| formula | space group | method | result |
|---|---|---|---|
| alpha-ThSi2-type LaSi2 | I41/amd | PBE+D3 | DOS near EF (about ±0.4 eV) 0.481 states/eV per atom |
| Zr5Si3N | P63/mcm, #193 | a learned potential, quasi-harmonic to first order, on a structure that the potential relaxed and DFT didn't | thermal expansion coefficient along the c axis at 300 K from a machine-learned potential 13.5 ppm/K |